Simulation summary

| crystal | symmetry | functional | remark | result |
|---|---|---|---|---|
| Ag₂PbO₂ | C2/c, monoclinic | r2SCAN + spin-orbit coupling | - | thermoelectric power of the undoped crystal along its lowest-resistivity direction at 900 K 146 μV/K; S (undoped, second-best conducting axis, 900 K) -575 μV/K; Seebeck coefficient S of the undoped material at 900 K along the principal axis of lowest conductivity -755 μV/K |
| BaMg₂Pb₂ | P4/nmm, tetragonal | HSE06 + spin-orbit coupling | - | intrinsic a-axis thermopower at 600 K -39 μV/K; intrinsic a-axis thermopower at 900 K -47 μV/K; thermoelectric power of the undoped crystal parallel to the c axis at 600 K 62 μV/K; thermoelectric power of the undoped crystal parallel to the c axis at 900 K 80 μV/K |
| La₂Ag₂O₂SeS | P4mm, tetragonal | r2SCAN + spin-orbit coupling | - | S_undoped(900 K) -431 μV/K |
| NbSeBr₃ | P2/c, monoclinic | HSE06 + spin-orbit coupling | - | thermoelectric power of the undoped crystal along its lowest-resistivity direction at 900 K -604 μV/K; S (undoped, second-best conducting axis, 900 K) 440 μV/K |
| CdZnSeS | R3m, rhombohedral | r2SCAN + spin-orbit coupling | The undoped crystal's own electrons and holes change the coefficient by 10 μV/K or more up to 10¹⁸ per cm³ at 900 K, and the second set's often at heavier doping and lower temperature too. Those values hang on the gap, and on giving electrons and holes the same relaxation time. r2SCAN usually makes a gap too narrow. HSE06 gives these bands a gap of 1.49 eV | S_undoped(600 K) -572 μV/K; S_undoped(900 K) -402 μV/K |
| CsLaCdTe3 | Cmcm | r2SCAN + spin-orbit coupling | - | S_b (undoped, 900 K) 539 μV/K; thermoelectric power of the undoped crystal parallel to the c axis at 900 K -304 μV/K |
| YbCd₂Sb₂ | P3̄m1, trigonal | r2SCAN + spin-orbit coupling | The undoped crystal's own electrons and holes change the coefficient by 10 μV/K or more up to 10²¹ per cm³ at 300 K, up to 10²¹ at 600 K and up to 10²¹ at 900 K, and the second set's often at heavier doping and lower temperature too. Those values, of which some even have their sign reversed, hang on the overlap, and on giving electrons and holes the same relaxation time. r2SCAN can close a real gap | S_undoped(300 K) -46 μV/K; S_undoped(600 K) -69 μV/K; S_undoped(900 K) -76 μV/K |
| CuMo2SbO8 | C2/c | r2SCAN + spin-orbit coupling | The undoped crystal's own electrons and holes change the coefficient by 10 μV/K or more up to 10¹⁹ per cm³ at 600 K and up to 10²⁰ at 900 K, and the second set's often at heavier doping and lower temperature too. Those values, of which some even have their sign reversed, hang on the gap, and on giving electrons and holes the same relaxation time. r2SCAN usually makes a gap too narrow. HSE06 gives these bands a gap of 1.51 eV; The holes are so heavy that they may hop rather than move in bands, which the calculation assumes | S_undoped(600 K) -514 μV/K; S_undoped(900 K) -382 μV/K |
| Ag₃SF | R3, rhombohedral | r2SCAN + spin-orbit coupling | The undoped crystal's own electrons and holes change the coefficient by 10 μV/K or more up to 10¹⁸ per cm³ at 600 K and up to 10¹⁹ at 900 K, and the second set's often at heavier doping and lower temperature too. Those values, of which some even have their sign reversed, hang on the gap, and on giving electrons and holes the same relaxation time. r2SCAN usually makes a gap too narrow. HSE06 gives these bands a gap of 1.43 eV | S_undoped(600 K) -327 μV/K; S_undoped(900 K) -224 μV/K |
| Sr₃AlAs₃ | Cmce, orthorhombic | r2SCAN + spin-orbit coupling | The undoped crystal's own electrons and holes change the coefficient by 10 μV/K or more up to 10¹⁸ per cm³ at 900 K, and the second set's often at heavier doping and lower temperature too. Those values hang on the gap, and on giving electrons and holes the same relaxation time. r2SCAN usually makes a gap too narrow. HSE06 gives these bands a gap of 1.52 eV | S_undoped(600 K) -447 μV/K; S_undoped(900 K) -404 μV/K |
| Bi4Te5Se | C2/m | HSE06 + spin-orbit coupling | - | thermoelectric power of the undoped crystal along its lowest-resistivity direction at room temperature -20 μV/K; thermoelectric power of the undoped crystal along its lowest-resistivity direction at 600 K -32 μV/K; thermoelectric power of the undoped crystal along its lowest-resistivity direction at 900 K -44 μV/K; S (undoped, second-best conducting axis, 300 K) -28 μV/K; S (undoped, second-best conducting axis, 600 K) -39 μV/K; S (undoped, second-best conducting axis, 900 K) -56 μV/K |
| SrAu₂SnS₄ | I222, orthorhombic | r2SCAN + spin-orbit coupling | The undoped crystal's own electrons and holes change the coefficient by 10 μV/K or more up to 10¹⁸ per cm³ at 900 K, and the second set's often at heavier doping and lower temperature too. Those values hang on the gap, and on giving electrons and holes the same relaxation time. r2SCAN usually makes a gap too narrow. HSE06 gives these bands a gap of 1.50 eV | S_undoped(600 K) -150 μV/K; S_undoped(900 K) -54 μV/K |
| SrCaZnAsP | Cmc2₁, orthorhombic | r2SCAN + spin-orbit coupling | The undoped crystal's own electrons and holes change the coefficient by 10 μV/K or more up to 10¹⁸ per cm³ at 900 K, and the second set's often at heavier doping and lower temperature too. Those values hang on the gap, and on giving electrons and holes the same relaxation time. r2SCAN usually makes a gap too narrow. HSE06 gives these bands a gap of 1.39 eV | S_undoped(600 K) -209 μV/K; S_undoped(900 K) -159 μV/K |
| CaP3 | P-1 | r2SCAN + spin-orbit coupling | The undoped crystal's own electrons and holes change the coefficient by 10 μV/K or more up to 10¹⁹ per cm³ at 300 K, up to 10²⁰ at 600 K and up to 10²⁰ at 900 K, and the second set's often at heavier doping and lower temperature too. Those values, of which some even have their sign reversed, hang on the gap, and on giving electrons and holes the same relaxation time. r2SCAN usually makes a gap too narrow. HSE06 gives these bands a gap of 0.33 eV | Seebeck coefficient S of the undoped material at room temperature along the principal axis of lowest conductivity -127 μV/K; Seebeck coefficient S of the undoped material at 600 K along the principal axis of lowest conductivity -125 μV/K; Seebeck coefficient S of the undoped material at 900 K along the principal axis of lowest conductivity -112 μV/K |
| BiInSe₂ | C2/m, monoclinic | HSE06 + spin-orbit coupling | - | Seebeck coefficient S of the undoped material at room temperature along the principal axis of lowest conductivity -4 μV/K; Seebeck coefficient S of the undoped material at 600 K along the principal axis of lowest conductivity -16 μV/K; Seebeck coefficient S of the undoped material at 900 K along the principal axis of lowest conductivity -33 μV/K |
| CsGeTaS₅ | P1̄, triclinic | r2SCAN + spin-orbit coupling | The undoped crystal's own electrons and holes change the coefficient by 10 μV/K or more up to 10¹⁸ per cm³ at 900 K, and the second set's often at heavier doping and lower temperature too. Those values hang on the gap, and on giving electrons and holes the same relaxation time. r2SCAN usually makes a gap too narrow. HSE06 gives these bands a gap of 1.70 eV | thermoelectric power of the undoped crystal along its lowest-resistivity direction at 600 K -1010 μV/K; thermoelectric power of the undoped crystal along its lowest-resistivity direction at 900 K -704 μV/K; S (undoped, second-best conducting axis, 600 K) -5 μV/K; S (undoped, second-best conducting axis, 900 K) -35 μV/K; Seebeck coefficient S of the undoped material at 600 K along the principal axis of lowest conductivity 808 μV/K; Seebeck coefficient S of the undoped material at 900 K along the principal axis of lowest conductivity 689 μV/K |
| Cu₂ZnO₄ | I4₁/amd, tetragonal | r2SCAN + spin-orbit coupling | The undoped crystal's own electrons and holes change the coefficient by 10 μV/K or more up to 10¹⁹ per cm³ at 600 K and up to 10²⁰ at 900 K, and the second set's often at heavier doping and lower temperature too. Those values, of which some even have their sign reversed, hang on the gap, and on giving electrons and holes the same relaxation time. r2SCAN usually makes a gap too narrow. HSE06 gives these bands a gap of 2.26 eV | intrinsic a-axis thermopower at room temperature -789 μV/K; intrinsic a-axis thermopower at 600 K -481 μV/K; intrinsic a-axis thermopower at 900 K -361 μV/K; thermoelectric power of the undoped crystal parallel to the c axis at room temperature 1093 μV/K; thermoelectric power of the undoped crystal parallel to the c axis at 600 K 685 μV/K; thermoelectric power of the undoped crystal parallel to the c axis at 900 K 517 μV/K |
| K₄ZnAs₂ | R3̄m, rhombohedral | r2SCAN + spin-orbit coupling | The undoped crystal's own electrons and holes change the coefficient by 10 μV/K or more up to 10¹⁸ per cm³ at 900 K, and the second set's often at heavier doping and lower temperature too. Those values hang on the gap, and on giving electrons and holes the same relaxation time. r2SCAN usually makes a gap too narrow. HSE06 gives these bands a gap of 1.41 eV | S_undoped(900 K) -584 μV/K |
| YPS | Pnma, orthorhombic | r2SCAN + spin-orbit coupling | The undoped crystal's own electrons and holes change the coefficient by 10 μV/K or more up to 10¹⁹ per cm³ at 600 K and up to 10²⁰ at 900 K, and the second set's often at heavier doping and lower temperature too. Those values, of which some even have their sign reversed, hang on the gap, and on giving electrons and holes the same relaxation time. r2SCAN usually makes a gap too narrow. HSE06 gives these bands a gap of 0.89 eV | S_undoped(300 K) -554 μV/K; S_undoped(600 K) -335 μV/K; S_undoped(900 K) -255 μV/K |
| TlTbTe₂ | R3̄m, rhombohedral | r2SCAN + spin-orbit coupling | The undoped crystal's own electrons and holes change the coefficient by 10 μV/K or more up to 10¹⁸ per cm³ at 900 K, and the second set's often at heavier doping and lower temperature too. Those values hang on the gap, and on giving electrons and holes the same relaxation time. r2SCAN usually makes a gap too narrow. In the DFT code and without spin-orbit coupling, HSE06 gives these bands a gap of 0.94 eV | intrinsic a-axis thermopower at 600 K 34 μV/K; intrinsic a-axis thermopower at 900 K -5 μV/K; thermoelectric power of the undoped crystal parallel to the c axis at 600 K 553 μV/K; thermoelectric power of the undoped crystal parallel to the c axis at 900 K 391 μV/K |
| HfTi₂Ni₄Sb₄ | I4̄2m, tetragonal | r2SCAN + spin-orbit coupling | The undoped crystal's own electrons and holes change the coefficient by 10 μV/K or more up to 10¹⁸ per cm³ at 600 K and up to 10¹⁹ at 900 K, and the second set's often at heavier doping and lower temperature too. Those values, of which some even have their sign reversed, hang on the gap, and on giving electrons and holes the same relaxation time. HSE06 gives these bands a gap of 0.88 eV | intrinsic a-axis thermopower at 600 K 139 μV/K; intrinsic a-axis thermopower at 900 K 4 μV/K; thermoelectric power of the undoped crystal parallel to the c axis at 600 K -307 μV/K; thermoelectric power of the undoped crystal parallel to the c axis at 900 K -241 μV/K |
| LiBiPd₂O₄ | P4/nmm, tetragonal | r2SCAN + spin-orbit coupling | The undoped crystal's own electrons and holes change the coefficient by 10 μV/K or more up to 10¹⁸ per cm³ at 600 K and up to 10¹⁹ at 900 K, and the second set's often at heavier doping and lower temperature too. Those values, of which some even have their sign reversed, hang on the gap, and on giving electrons and holes the same relaxation time. r2SCAN usually makes a gap too narrow. HSE06 gives these bands a gap of 1.66 eV | intrinsic a-axis thermopower at room temperature -468 μV/K; intrinsic a-axis thermopower at 600 K -274 μV/K; intrinsic a-axis thermopower at 900 K -211 μV/K; thermoelectric power of the undoped crystal parallel to the c axis at room temperature -68 μV/K; thermoelectric power of the undoped crystal parallel to the c axis at 600 K -56 μV/K; thermoelectric power of the undoped crystal parallel to the c axis at 900 K -74 μV/K |
| Cu₂HgIn₂S₅ | Cm, monoclinic | r2SCAN + spin-orbit coupling | The undoped crystal's own electrons and holes change the coefficient by 10 μV/K or more up to 10¹⁹ per cm³ at 300 K, up to 10²⁰ at 600 K and up to 10²⁰ at 900 K, and the second set's often at heavier doping and lower temperature too. Those values, of which some even have their sign reversed, hang on the gap, and on giving electrons and holes the same relaxation time. r2SCAN can close a real gap | S_undoped(300 K) -41 μV/K; S_undoped(600 K) -54 μV/K; S_undoped(900 K) -62 μV/K |
| L12 ScAl3 | Pm-3m | r2SCAN + spin-orbit coupling | The undoped crystal's own electrons and holes change the coefficient by 10 μV/K or more up to 10²¹ per cm³ at 300 K, up to 10²¹ at 600 K and up to 10²¹ at 900 K, and the second set's often at heavier doping and lower temperature too. Those values hang on the overlap, and on giving electrons and holes the same relaxation time. r2SCAN can close a real gap. HSE06 gives these bands no gap | S_undoped(300 K) 1 μV/K; S_undoped(600 K) 2 μV/K; S_undoped(900 K) 2 μV/K |
| YGaI | P3̄m1, trigonal | HSE06 + spin-orbit coupling | - | intrinsic a-axis thermopower at room temperature -78 μV/K; intrinsic a-axis thermopower at 600 K -96 μV/K; intrinsic a-axis thermopower at 900 K -99 μV/K; thermoelectric power of the undoped crystal parallel to the c axis at room temperature 43 μV/K; thermoelectric power of the undoped crystal parallel to the c axis at 600 K 55 μV/K; thermoelectric power of the undoped crystal parallel to the c axis at 900 K 51 μV/K |
| PbSb₂Te₄ | R3̄m, rhombohedral | r2SCAN + spin-orbit coupling | The undoped crystal's own electrons and holes change the coefficient by 10 μV/K or more up to 10¹⁸ per cm³ at 300 K, up to 10¹⁹ at 600 K and up to 10²⁰ at 900 K, and the second set's often at heavier doping and lower temperature too. Those values hang on the gap, and on giving electrons and holes the same relaxation time. r2SCAN usually makes a gap too narrow. HSE06 gives these bands a gap of 0.12 eV | intrinsic a-axis thermopower at room temperature -29 μV/K; intrinsic a-axis thermopower at 600 K -8 μV/K; intrinsic a-axis thermopower at 900 K -5 μV/K; thermoelectric power of the undoped crystal parallel to the c axis at room temperature 69 μV/K; thermoelectric power of the undoped crystal parallel to the c axis at 600 K 245 μV/K; thermoelectric power of the undoped crystal parallel to the c axis at 900 K 153 μV/K |
| HoIrSi₃ | I4mm, tetragonal | DFT-HSE06 | - | intrinsic a-axis thermopower at room temperature 1 μV/K; intrinsic a-axis thermopower at 600 K 2 μV/K; intrinsic a-axis thermopower at 900 K 1 μV/K; thermoelectric power of the undoped crystal parallel to the c axis at room temperature 2 μV/K; thermoelectric power of the undoped crystal parallel to the c axis at 600 K 5 μV/K; thermoelectric power of the undoped crystal parallel to the c axis at 900 K 8 μV/K |
| 2H delafossite CuInO₂ | - | HSE06 + spin-orbit coupling | - | S_undoped(900 K) -626 μV/K |
| Sr2ZnAs2 | Cmc21 | r2SCAN + spin-orbit coupling | The undoped crystal's own electrons and holes change the coefficient by 10 μV/K or more up to 10¹⁸ per cm³ at 900 K, and the second set's often at heavier doping and lower temperature too. Those values hang on the gap, and on giving electrons and holes the same relaxation time. r2SCAN usually makes a gap too narrow. HSE06 gives these bands a gap of 1.12 eV | S_undoped(600 K) -331 μV/K; S_undoped(900 K) -230 μV/K |
| ScAsS₃ | Pnma, orthorhombic | HSE06 + spin-orbit coupling | - | intrinsic a-axis thermopower at 900 K 917 μV/K; S_b (undoped, 900 K) -705 μV/K; thermoelectric power of the undoped crystal parallel to the c axis at 900 K 732 μV/K |
| YbCdSn | P-62m | r2SCAN + spin-orbit coupling | The undoped crystal's own electrons and holes change the coefficient by 10 μV/K or more up to 10²¹ per cm³ at 300 K, up to 10²¹ at 600 K and up to 10²¹ at 900 K, and the second set's often at heavier doping and lower temperature too. Those values, of which some even have their sign reversed, hang on the overlap, and on giving electrons and holes the same relaxation time. r2SCAN can close a real gap | intrinsic a-axis thermopower at room temperature -155 μV/K; intrinsic a-axis thermopower at 600 K -128 μV/K; intrinsic a-axis thermopower at 900 K -100 μV/K; thermoelectric power of the undoped crystal parallel to the c axis at room temperature -130 μV/K; thermoelectric power of the undoped crystal parallel to the c axis at 600 K -125 μV/K; thermoelectric power of the undoped crystal parallel to the c axis at 900 K -100 μV/K |
| ScSeS | C2/m, monoclinic | HSE06 + spin-orbit coupling | - | thermoelectric power of the undoped crystal along its lowest-resistivity direction at 600 K -108 μV/K; thermoelectric power of the undoped crystal along its lowest-resistivity direction at 900 K -15 μV/K; S (undoped, second-best conducting axis, 600 K) 118 μV/K; S (undoped, second-best conducting axis, 900 K) 18 μV/K; Seebeck coefficient S of the undoped material at 600 K along the principal axis of lowest conductivity -330 μV/K; Seebeck coefficient S of the undoped material at 900 K along the principal axis of lowest conductivity -294 μV/K |